Simulation summary

crystal, space group, system, theory, remark, result
NbPtSi, P-62m, -, r2SCAN meta-GGA, -, average Bader volume per Nb atom 13.7 Å^3; average Bader volume per Pt atom 20.1 Å^3; average Bader volume per Si atom 11.9 Å^3
Sc5Pt9Si7, P-6, -, r2SCAN meta-GGA, -, real part of the relative permittivity at 633 nm 12; imaginary relative permittivity (2nk) at 633 nm 24
LiAuC2, P-6m2, -, PET-OMAD-S (machine-learned potential), -, C44 1.85 GPa; Poisson's ratio (Hill) 0.303
K2CaP2O7, P21/c, -, r2SCAN shifted to the HSE06 gap, -, "E_onset (direct absorption, α = 1/μm) 7.90 eV; computed absorption onset relative to the band gap 1.11 eV; E_onset (direct absorption, α = 10/μm) 8.74 eV; direct-transition absorption coefficient α(589 nm) 0.00 per μm; theoretical maximum power conversion efficiency of a 0.5 μm thick solar cell from direct absorption 0.0 %"
Pb2CuZnO4, P4/mmm, -, DFT (PBEsol), -, wavenumber of the lowest-lying optical phonon at the Brillouin zone centre (negative if imaginary) -85.99 cm⁻¹
chalcopyrite MgSnAs2, I-42d, -, a fit to the RPA's screening (on r2SCAN's bands), -, inverse screening length 1.12 Å⁻¹
Fe3InSn2, P6/mmm, at 8 GPa, DFT (PBEsol), -, DOS within ~0.4 eV of E_F 0.583 states/eV per atom; largest local magnetic moment (spin contribution) 1.754 μB
Nb3WTe6Se2, Imm2, -, HSE06 hybrid DFT, -, largest magnitude of the magnetisation integrated over one Nb-centred atomic sphere 0.60 μB
MnAu7, I4/mmm, -, r2SCAN meta-GGA, -, average Bader charge of Mn 1.11 e; average Bader charge of Au -0.16 e
NbRuB, P-62m, -, r2SCAN meta-GGA, -, nearest-neighbour Ru–B distance 2.23 angstrom; nearest-neighbour Nb–B distance 2.49 angstrom
Ruddlesden-Popper Ba2SnO4, I4/mmm, +4.5% uniaxial strain along [100], PET-MAD-S 1.6 (machine-learned potential), -, total energy per atom referenced to zero strain 14.79 meV/atom; applied uniaxial stress (σ > 0 for tension) 6.035 GPa
Ca4Au3Sn, Pmm2, -, r2SCAN meta-GGA, -, elastic tensor component C44 21.8 GPa; elastic tensor component C55 12.9 GPa; elastic tensor component C66 33.8 GPa
YNi3Zn2, Cmmm, -, r2SCAN meta-GGA, "metallic, and in good metals electrons carry most of the heat", κ_el at room temperature from the Wiedemann–Franz relation 38 W/m·K; Pugh's ratio B/G 2.23; speed of sound (longitudinal) 5.29 km s⁻¹; transverse elastic wave velocity v_t 2.80 km s⁻¹; mean acoustic wave velocity 3.13 km s⁻¹; Debye characteristic temperature 384 K; minimal lattice thermal conductivity (k_min) 1.0 W/m·K
GaCr(BO3)2, R-3, -, r2SCAN meta-GGA, -, V/N 8.6 Å^3/atom
LaAg3Se3, R-3, holes, HSE06 + spin-orbit coupling, -, thermopower S with 1e+18 carriers/cm³ at room temperature 400 μV K⁻¹; thermopower S with 1e+19 carriers/cm³ at room temperature 214 μV K⁻¹; thermopower S with 1e+20 carriers/cm³ at room temperature 110 μV K⁻¹; thermopower S with 1e+21 carriers/cm³ at room temperature 59 μV K⁻¹
Sc2MgRh4In, R-3m, -, r2SCAN meta-GGA, -, shear modulus of elasticity 71.4 GPa; elastic modulus (E) 185 GPa; Poisson's ratio ν 0.30; mass per unit volume 8.31 g/cm3; inverse volume compressibility 152 GPa; universal anisotropic index 0.01
MgHgZn2Se4, I-42m, -, r2SCAN+rVV10, -, E_f -0.82 eV/atom
TaNi2B2, I4/mmm, -, r2SCAN meta-GGA, -, worst-axis ρ_0λ 14.6 ×10⁻¹⁶ Ω m²
chalcopyrite CdSnSb2, -, F in an interstitial position, a hydrogen-like model (on r2SCAN+rVV10's band mass), a hydrogen-like estimate, acceptor level above the VBM 0.06 eV; deepest defect level measured from the nearest band edge 0.06 eV
Cu2HgSnTe2Se2, C2, holes, r2SCAN + spin-orbit coupling, "The undoped crystal's own electrons and holes change the coefficient by 10 μV/K or more up to 10¹⁹ per cm³ at 300 K, up to 10²⁰ at 600 K and up to 10²⁰ at 900 K, and the second set's often at heavier doping and lower temperature too. Those values, of which some even have their sign reversed, hang on the overlap, and on giving electrons and holes the same relaxation time. r2SCAN can close a real gap. HSE06 gives these bands a gap of 0.27 eV", thermopower S with 1e+18 carriers/cm³ at 600 K -67 μV K⁻¹; thermopower S with 1e+19 carriers/cm³ at 600 K -47 μV K⁻¹; thermopower S with 1e+20 carriers/cm³ at 600 K 114 μV K⁻¹; thermopower S with 1e+21 carriers/cm³ at 600 K 92 μV K⁻¹
Mg4VPt5, P4/mmm, -, r2SCAN meta-GGA, -, E_f -0.83 eV/atom
Hf3ZrO8, P-42m, "neutral Hf interstitial, 24-atom cell", DFT-LDA, -, computed maximum gap around the Fermi energy 2.153 eV; computed energy gap between occupied and unoccupied states 1.213 eV
RbBiNiCl6, P312, -, r2SCAN+U+rVV10, -, average Bader volume per Rb atom 28.7 Å^3; average Bader volume per Bi atom 20.5 Å^3; average Bader volume per Ni atom 10.3 Å^3; average Bader volume per Cl atom 32.6 Å^3
MgPtO3, Cmcm, -, r2SCAN meta-GGA, -, E_hull 80 meV/atom; E_coh per atom 4.70 eV/atom; mass per unit volume 8.76 g/cm3; formation energy E_f calculated with spin–orbit coupling (SOC) -1.530 eV/atom
Ca3Ag2Zn9, Immm, -, r2SCAN meta-GGA, -, compression modulus 65 GPa
Cu6OF11, P1, -, r2SCAN meta-GGA, -, shear modulus of elasticity 32.0 GPa; elastic modulus (E) 86.6 GPa; Poisson's ratio ν 0.36; mass per unit volume 5.02 g/cm3; inverse volume compressibility 96.4 GPa; universal anisotropic index 2.5
Na5Dy4Si4O16F, I-4, -, r2SCAN meta-GGA, -, maximum Pockels coefficient r_max 0.31 pm/V; maximum n³r 1.58 pm/V; maximum n³r/ε with ε along the applied field 0.13 pm/V
Pb2CdSnTe4, P4mm, -2.4% biaxial (110) strain at constant perpendicular cell length, HSE06 hybrid DFT, -, computed band gap 0.00 eV
YScO2S, P3m1, "temperature: 300, grain: 20", "Boltzmann equation in PET-MAD, on a structure that the potential relaxed and DFT didn't", -, "average lattice thermal conductivity at room temperature for a grain size of 20 nm (BTE, machine-learning potential) 4.04 W/m·K"
U2ClF6, C2/m, -, HSE06 hybrid DFT, -, largest magnitude of the magnetisation integrated over one U-centred atomic sphere 2.12 μB
Zn2SnGeN4, I-4, uniaxially strained by -0.5% along [001], DFT (PBEsol), -, wavenumber of the lowest-lying optical phonon at the Brillouin zone centre (negative if imaginary) 150.5 cm⁻¹; average lattice thermal conductivity at room temperature 44.35 W/m·K; in-plane (⊥ c) lattice thermal conductivity at room temperature 43.26 W/m·K; c-axis phonon thermal conductivity κ_ph at room temperature 46.52 W/m·K; average κ_L at room temperature (isotopically pure) 48.26 W/m·K
Bi2Te2O5(TeO3)2, P21/c, "N on O's site, site 4e at 0.37 0.52 0.04", r2SCAN with HSE06 band edges, -, no. of unpaired electrons for defect charge +3 0.00; no. of unpaired electrons for defect charge +2 1; no. of unpaired electrons for defect charge +1 0.00; no. of unpaired electrons for defect charge -1 0.00